Simulation summary

Calculations on ZrMgN₂ (P6₃/mmc, hexagonal) with r2SCAN yield a density of 5.24 g/cm³, an energy above competing phases of 202 meV/atom and a cohesive energy of 5.65 eV/atom.

Calculations on AlGaHf₂ (Fm3̄m, cubic) with MACE-MPA-0 (machine-learned potential) yield a lowest optical phonon at the zone centre (negative if imaginary) of 116.9 cm⁻¹.

Calculations on Cu₅Pt₄Ge (P1̄, triclinic) with r2SCAN yield a shear modulus of 62.0 GPa, a Young's modulus of 169 GPa, a Poisson ratio of 0.36, a density of 14.6 g/cm³, a hydrostatic bulk modulus of 201 GPa and a universal anisotropy index of 0.91.

Calculations on Pnma GeSe(100) on Pnnm InS(010) with r2SCAN+rVV10 yield a work of separation of 0.536 J/m², a shortest distance across of 2.38 Å and an interface dipole of -2.53 eV.

With Boltzmann equation in the hybrid HSE06, we obtain for Al2Si2O7 (C2/c) a share of the lattice thermal conductivity that is tunnelling between modes at 300 K by the Boltzmann equation in HSE06 of 2.55 %, a ratio of the best direction's lattice thermal conductivity to the worst's at 300 K by the Boltzmann equation in HSE06 of 1.15, a lattice thermal conductivity in its worst direction at 300 K by the Boltzmann equation in HSE06 of 20.47 W/(m K), a mean width of the phonons, as a share of their frequency, at 300 K by the Boltzmann equation in HSE06 of 0.75 % and a mean lattice thermal conductivity in HSE06 at 300 K of 21.69 W/(m K).

Calculations on YKGeS₃ (P2₁/m, monoclinic) with r2SCAN+rVV10 yield a field gradient Vzz (K) of -1.41 ×10²¹ V/m², a field gradient's asymmetry (K) of 0.03, a quadrupole coupling size (K) of 2.05 MHz, a highest NQR line (K) of 1.03 MHz, a field gradient Vzz (Y) of 1.61 ×10²¹ V/m² and a field gradient's asymmetry (Y) of 0.86.

Calculations on FeV₂Ti (Immm, orthorhombic) with r2SCAN yield a unscreened plasma energy of free electrons of 5.08 eV, a least unscreened plasma energy over polarisations of 4.14 eV, a lowest plasmon of 12.31 eV, a sunlight absorbed by an opaque piece of 38 %, a daylight through a 10 nm film of 11 % and a width of hyperbolic range of 0.00 eV.

Calculations on Al₃GaAsSb₃ (R3m, rhombohedral) (under uniaxial strain of -1.5% in the [11̄00] direction) with HSE06 yield a computed band gap of 0.83 eV.